Calculated properties

LaO₈RbS₂ (P2/c) | r²SCAN | 4p orbital population per Rb atom (occupied states): 6.0 | barycentre of the filled part of the Rb 4p band referenced to the valence band edge Ev: -7.76 eV | 5d orbital population per La atom (occupied states): 1.1 | barycentre of the filled part of the La 5d band referenced to the valence band edge Ev: -3.69 eV | 4f orbital population per La atom (occupied states): 0.2 | barycentre of the filled part of the La 4f band referenced to the valence band edge Ev: -2.17 eV